First-principles data

InSn₂Br₅ [No. 140], conduction electrons
functional: HSE06 + SOC
Seebeck coefficient at 600 K and a carrier concentration of 1e+18 cm⁻³: -570 uV/K
Seebeck coefficient at 600 K and a carrier concentration of 1e+19 cm⁻³: -373 uV/K
Seebeck coefficient at 600 K and a carrier concentration of 1e+20 cm⁻³: -184 uV/K
Seebeck coefficient at 600 K and a carrier concentration of 1e+21 cm⁻³: -78 uV/K

HfZrTiNi₃PdAs₄ [No. 6], holes
functional: HSE06 + SOC
Seebeck coefficient at 600 K and a carrier concentration of 1e+18 cm⁻³: -9 uV/K
Seebeck coefficient at 600 K and a carrier concentration of 1e+19 cm⁻³: -8 uV/K
Seebeck coefficient at 600 K and a carrier concentration of 1e+20 cm⁻³: 3 uV/K
Seebeck coefficient at 600 K and a carrier concentration of 1e+21 cm⁻³: 38 uV/K

Zn₄SeS₃ [No. 215], holes
functional: HSE06 + SOC
Seebeck coefficient at 600 K and a carrier concentration of 1e+18 cm⁻³: 645 uV/K
Seebeck coefficient at 600 K and a carrier concentration of 1e+19 cm⁻³: 448 uV/K
Seebeck coefficient at 600 K and a carrier concentration of 1e+20 cm⁻³: 260 uV/K
Seebeck coefficient at 600 K and a carrier concentration of 1e+21 cm⁻³: 114 uV/K

Sr₂Bi₂O₅ [No. 62], conduction electrons
functional: HSE06 + SOC
Seebeck coefficient at 600 K and a carrier concentration of 1e+18 cm⁻³: -674 uV/K
Seebeck coefficient at 600 K and a carrier concentration of 1e+19 cm⁻³: -476 uV/K
Seebeck coefficient at 600 K and a carrier concentration of 1e+20 cm⁻³: -280 uV/K
Seebeck coefficient at 600 K and a carrier concentration of 1e+21 cm⁻³: -99 uV/K

Sr₂PtTiO₆ [No. 87], holes
functional: HSE06 + SOC
Seebeck coefficient at 600 K and a carrier concentration of 1e+18 cm⁻³: 785 uV/K
Seebeck coefficient at 600 K and a carrier concentration of 1e+19 cm⁻³: 587 uV/K
Seebeck coefficient at 600 K and a carrier concentration of 1e+20 cm⁻³: 389 uV/K
Seebeck coefficient at 600 K and a carrier concentration of 1e+21 cm⁻³: 197 uV/K

CuCd₂InS₄ [No. 121], conduction electrons
functional: HSE06 + SOC
Seebeck coefficient at 600 K and a carrier concentration of 1e+18 cm⁻³: -352 uV/K
Seebeck coefficient at 600 K and a carrier concentration of 1e+19 cm⁻³: -169 uV/K
Seebeck coefficient at 600 K and a carrier concentration of 1e+20 cm⁻³: -54 uV/K

CsYZnSe₃ [No. 63], holes
functional: r2SCAN + SOC
Seebeck coefficient at 600 K and a carrier concentration of 1e+18 cm⁻³: 600 uV/K
Seebeck coefficient at 600 K and a carrier concentration of 1e+19 cm⁻³: 404 uV/K
Seebeck coefficient at 600 K and a carrier concentration of 1e+20 cm⁻³: 217 uV/K
Seebeck coefficient at 600 K and a carrier concentration of 1e+21 cm⁻³: 74 uV/K

Li₂Sb [No. 190], conduction electrons
functional: r2SCAN + SOC
remark: The undoped crystal's own electrons and holes change the coefficient by 10 μV/K or more up to 10²¹ per cm³ at 300 K, up to 10²⁰ at 600 K and up to 10²⁰ at 900 K, and the second set's often at heavier doping and lower temperature too. Those values, of which some even have their sign reversed, hang on the overlap, and on giving electrons and holes the same relaxation time. r2SCAN can close a real gap. HSE06 gives these bands no gap
Seebeck coefficient at 600 K and a carrier concentration of 1e+18 cm⁻³: 0 uV/K
Seebeck coefficient at 600 K and a carrier concentration of 1e+19 cm⁻³: 0 uV/K
Seebeck coefficient at 600 K and a carrier concentration of 1e+20 cm⁻³: -1 uV/K
Seebeck coefficient at 600 K and a carrier concentration of 1e+21 cm⁻³: -27 uV/K

MgAl2S4 [Pnma], holes
functional: HSE06 + SOC
Seebeck coefficient at 600 K and a carrier concentration of 1e+18 cm⁻³: 752 uV/K
Seebeck coefficient at 600 K and a carrier concentration of 1e+19 cm⁻³: 554 uV/K
Seebeck coefficient at 600 K and a carrier concentration of 1e+20 cm⁻³: 357 uV/K
Seebeck coefficient at 600 K and a carrier concentration of 1e+21 cm⁻³: 168 uV/K

CaHAsO₄·2H₂O [No. 9], conduction electrons
functional: HSE06 + SOC
Seebeck coefficient at 600 K and a carrier concentration of 1e+18 cm⁻³: -498 uV/K
Seebeck coefficient at 600 K and a carrier concentration of 1e+19 cm⁻³: -302 uV/K
Seebeck coefficient at 600 K and a carrier concentration of 1e+20 cm⁻³: -127 uV/K

In4SiS4 [Cc], holes
functional: r2SCAN + SOC
remark: The undoped crystal's own electrons and holes change the coefficient by 10 μV/K or more up to 10¹⁸ per cm³ at 900 K, and the second set's often at heavier doping and lower temperature too. Those values hang on the gap, and on giving electrons and holes the same relaxation time. r2SCAN usually makes a gap too narrow. HSE06 gives these bands a gap of 1.18 eV
Seebeck coefficient at 600 K and a carrier concentration of 1e+18 cm⁻³: 627 uV/K
Seebeck coefficient at 600 K and a carrier concentration of 1e+19 cm⁻³: 429 uV/K
Seebeck coefficient at 600 K and a carrier concentration of 1e+20 cm⁻³: 234 uV/K
Seebeck coefficient at 600 K and a carrier concentration of 1e+21 cm⁻³: 70 uV/K

HgBeTe₂ [No. 8], conduction electrons
functional: r2SCAN + SOC
remark: The undoped crystal's own electrons and holes change the coefficient by 10 μV/K or more up to 10¹⁸ per cm³ at 900 K, and the second set's often at heavier doping and lower temperature too. Those values hang on the gap, and on giving electrons and holes the same relaxation time. r2SCAN usually makes a gap too narrow. HSE06 gives these bands a gap of 1.37 eV
Seebeck coefficient at 600 K and a carrier concentration of 1e+18 cm⁻³: -598 uV/K
Seebeck coefficient at 600 K and a carrier concentration of 1e+19 cm⁻³: -402 uV/K
Seebeck coefficient at 600 K and a carrier concentration of 1e+20 cm⁻³: -218 uV/K
Seebeck coefficient at 600 K and a carrier concentration of 1e+21 cm⁻³: -73 uV/K

BaSr₂ZrO₅ [No. 71], conduction electrons
functional: r2SCAN + SOC
Seebeck coefficient at 600 K and a carrier concentration of 1e+18 cm⁻³: -631 uV/K
Seebeck coefficient at 600 K and a carrier concentration of 1e+19 cm⁻³: -433 uV/K
Seebeck coefficient at 600 K and a carrier concentration of 1e+20 cm⁻³: -242 uV/K
Seebeck coefficient at 600 K and a carrier concentration of 1e+21 cm⁻³: -88 uV/K

CsNa₂BO₃ [No. 59], conduction electrons
functional: r2SCAN + SOC
Seebeck coefficient at 600 K and a carrier concentration of 1e+18 cm⁻³: -477 uV/K
Seebeck coefficient at 600 K and a carrier concentration of 1e+19 cm⁻³: -282 uV/K
Seebeck coefficient at 600 K and a carrier concentration of 1e+20 cm⁻³: -112 uV/K

RbSr2Nb3O10 [P4/mmm], electrons
functional: r2SCAN + SOC
Seebeck coefficient at 600 K and a carrier concentration of 1e+18 cm⁻³: -494 uV/K
Seebeck coefficient at 600 K and a carrier concentration of 1e+19 cm⁻³: -295 uV/K
Seebeck coefficient at 600 K and a carrier concentration of 1e+20 cm⁻³: -104 uV/K

Sr₃Ga₂N₄ [No. 15], conduction electrons
functional: r2SCAN + SOC
Seebeck coefficient at 600 K and a carrier concentration of 1e+18 cm⁻³: -408 uV/K
Seebeck coefficient at 600 K and a carrier concentration of 1e+19 cm⁻³: -218 uV/K
Seebeck coefficient at 600 K and a carrier concentration of 1e+20 cm⁻³: -76 uV/K

ScInSnF6 [P3m1], electrons
functional: HSE06 + SOC
Seebeck coefficient at 600 K and a carrier concentration of 1e+18 cm⁻³: -593 uV/K
Seebeck coefficient at 600 K and a carrier concentration of 1e+19 cm⁻³: -397 uV/K
Seebeck coefficient at 600 K and a carrier concentration of 1e+20 cm⁻³: -218 uV/K
Seebeck coefficient at 600 K and a carrier concentration of 1e+21 cm⁻³: -113 uV/K

CaZnSi [No. 194], holes
functional: HSE06 + SOC
Seebeck coefficient at 600 K and a carrier concentration of 1e+18 cm⁻³: -21 uV/K
Seebeck coefficient at 600 K and a carrier concentration of 1e+19 cm⁻³: -18 uV/K

Y3Cu3Sb4 [I-43d], electrons
functional: HSE06 + SOC
Seebeck coefficient at 600 K and a carrier concentration of 1e+18 cm⁻³: -402 uV/K
Seebeck coefficient at 600 K and a carrier concentration of 1e+19 cm⁻³: -276 uV/K
Seebeck coefficient at 600 K and a carrier concentration of 1e+20 cm⁻³: -113 uV/K
Seebeck coefficient at 600 K and a carrier concentration of 1e+21 cm⁻³: -54 uV/K

CdGeAsP [No. 24], holes
functional: r2SCAN + SOC
remark: The undoped crystal's own electrons and holes change the coefficient by 10 μV/K or more up to 10¹⁸ per cm³ at 900 K, and the second set's often at heavier doping and lower temperature too. Those values hang on the gap, and on giving electrons and holes the same relaxation time. r2SCAN usually makes a gap too narrow. HSE06 gives these bands a gap of 1.07 eV
Seebeck coefficient at 600 K and a carrier concentration of 1e+18 cm⁻³: 542 uV/K
Seebeck coefficient at 600 K and a carrier concentration of 1e+19 cm⁻³: 352 uV/K
Seebeck coefficient at 600 K and a carrier concentration of 1e+20 cm⁻³: 194 uV/K
Seebeck coefficient at 600 K and a carrier concentration of 1e+21 cm⁻³: 87 uV/K

C3H5LiO2 [P21/c], electrons
functional: r2SCAN + SOC
Seebeck coefficient at 600 K and a carrier concentration of 1e+18 cm⁻³: -718 uV/K
Seebeck coefficient at 600 K and a carrier concentration of 1e+19 cm⁻³: -520 uV/K
Seebeck coefficient at 600 K and a carrier concentration of 1e+20 cm⁻³: -322 uV/K
Seebeck coefficient at 600 K and a carrier concentration of 1e+21 cm⁻³: -133 uV/K

YBi₃V₄O₁₆ [No. 21], conduction electrons
functional: r2SCAN + SOC
Seebeck coefficient at 600 K and a carrier concentration of 1e+18 cm⁻³: -737 uV/K
Seebeck coefficient at 600 K and a carrier concentration of 1e+19 cm⁻³: -538 uV/K
Seebeck coefficient at 600 K and a carrier concentration of 1e+20 cm⁻³: -340 uV/K
Seebeck coefficient at 600 K and a carrier concentration of 1e+21 cm⁻³: -140 uV/K

SrSbF₅ [No. 57], conduction electrons
functional: r2SCAN + SOC
Seebeck coefficient at 600 K and a carrier concentration of 1e+18 cm⁻³: -612 uV/K
Seebeck coefficient at 600 K and a carrier concentration of 1e+19 cm⁻³: -416 uV/K
Seebeck coefficient at 600 K and a carrier concentration of 1e+20 cm⁻³: -235 uV/K
Seebeck coefficient at 600 K and a carrier concentration of 1e+21 cm⁻³: -89 uV/K

TaRuAs [No. 216], conduction electrons
functional: HSE06 + SOC
Seebeck coefficient at 600 K and a carrier concentration of 1e+18 cm⁻³: -565 uV/K
Seebeck coefficient at 600 K and a carrier concentration of 1e+19 cm⁻³: -368 uV/K
Seebeck coefficient at 600 K and a carrier concentration of 1e+20 cm⁻³: -188 uV/K
Seebeck coefficient at 600 K and a carrier concentration of 1e+21 cm⁻³: -93 uV/K

Sr₃Si₂P₄ [No. 15], conduction electrons
functional: r2SCAN + SOC
Seebeck coefficient at 600 K and a carrier concentration of 1e+18 cm⁻³: -539 uV/K
Seebeck coefficient at 600 K and a carrier concentration of 1e+19 cm⁻³: -343 uV/K
Seebeck coefficient at 600 K and a carrier concentration of 1e+20 cm⁻³: -173 uV/K
Seebeck coefficient at 600 K and a carrier concentration of 1e+21 cm⁻³: -65 uV/K

BaCuP [No. 194], holes
functional: HSE06 + SOC
Seebeck coefficient at 600 K and a carrier concentration of 1e+18 cm⁻³: 16 uV/K
Seebeck coefficient at 600 K and a carrier concentration of 1e+19 cm⁻³: 37 uV/K
Seebeck coefficient at 600 K and a carrier concentration of 1e+20 cm⁻³: 108 uV/K
Seebeck coefficient at 600 K and a carrier concentration of 1e+21 cm⁻³: 45 uV/K

ErZnAsO [No. 129], conduction electrons
functional: r2SCAN + SOC
Seebeck coefficient at 600 K and a carrier concentration of 1e+18 cm⁻³: -722 uV/K
Seebeck coefficient at 600 K and a carrier concentration of 1e+19 cm⁻³: -524 uV/K
Seebeck coefficient at 600 K and a carrier concentration of 1e+20 cm⁻³: -328 uV/K
Seebeck coefficient at 600 K and a carrier concentration of 1e+21 cm⁻³: -152 uV/K

SrWO₄ [No. 125], conduction electrons
functional: HSE06 + SOC
Seebeck coefficient at 600 K and a carrier concentration of 1e+18 cm⁻³: -631 uV/K
Seebeck coefficient at 600 K and a carrier concentration of 1e+19 cm⁻³: -434 uV/K
Seebeck coefficient at 600 K and a carrier concentration of 1e+20 cm⁻³: -242 uV/K
Seebeck coefficient at 600 K and a carrier concentration of 1e+21 cm⁻³: -92 uV/K

Ba2ZnF6 [I4/mmm], holes
functional: r2SCAN + SOC
Seebeck coefficient at 600 K and a carrier concentration of 1e+18 cm⁻³: 835 uV/K
Seebeck coefficient at 600 K and a carrier concentration of 1e+19 cm⁻³: 636 uV/K
Seebeck coefficient at 600 K and a carrier concentration of 1e+20 cm⁻³: 438 uV/K
Seebeck coefficient at 600 K and a carrier concentration of 1e+21 cm⁻³: 235 uV/K

RbAu(SO₄)₂ [No. 2], holes
functional: HSE06 + SOC
Seebeck coefficient at 600 K and a carrier concentration of 1e+18 cm⁻³: 732 uV/K
Seebeck coefficient at 600 K and a carrier concentration of 1e+19 cm⁻³: 534 uV/K
Seebeck coefficient at 600 K and a carrier concentration of 1e+20 cm⁻³: 336 uV/K
Seebeck coefficient at 600 K and a carrier concentration of 1e+21 cm⁻³: 147 uV/K

MgSb₄Se₇ [No. 12], holes
functional: r2SCAN + SOC
remark: The undoped crystal's own electrons and holes change the coefficient by 10 μV/K or more up to 10¹⁸ per cm³ at 600 K and up to 10¹⁹ at 900 K, and the second set's often at heavier doping and lower temperature too. Those values, of which some even have their sign reversed, hang on the gap, and on giving electrons and holes the same relaxation time. r2SCAN usually makes a gap too narrow. HSE06 gives these bands a gap of 0.57 eV
Seebeck coefficient at 600 K and a carrier concentration of 1e+18 cm⁻³: 273 uV/K
Seebeck coefficient at 600 K and a carrier concentration of 1e+19 cm⁻³: 464 uV/K
Seebeck coefficient at 600 K and a carrier concentration of 1e+20 cm⁻³: 281 uV/K
Seebeck coefficient at 600 K and a carrier concentration of 1e+21 cm⁻³: 102 uV/K

Rb2HgSnTe4 [I-42m], holes
functional: r2SCAN + SOC
remark: The undoped crystal's own electrons and holes change the coefficient by 10 μV/K or more up to 10¹⁸ per cm³ at 600 K and up to 10¹⁹ at 900 K, and the second set's often at heavier doping and lower temperature too. Those values, of which some even have their sign reversed, hang on the gap, and on giving electrons and holes the same relaxation time. r2SCAN usually makes a gap too narrow. HSE06 gives these bands a gap of 1.00 eV
Seebeck coefficient at 600 K and a carrier concentration of 1e+18 cm⁻³: 588 uV/K
Seebeck coefficient at 600 K and a carrier concentration of 1e+19 cm⁻³: 433 uV/K
Seebeck coefficient at 600 K and a carrier concentration of 1e+20 cm⁻³: 248 uV/K
Seebeck coefficient at 600 K and a carrier concentration of 1e+21 cm⁻³: 91 uV/K